| formula | method | offset of the first spectral maximum above the first inflection [eV] |
|---|---|---|
| popovite (Cu$_5$O$_2$(AsO$_4$)$_2$) | DFT-r2SCAN | 3.5 |